DFT results

1. Ba3Si2As4 (C2/c, No. 15), (001) surface plane, film 9.7 angstroms in thickness: PET-OMat-S (machine-learned potential) surface energy per unit area 0.3 J m-2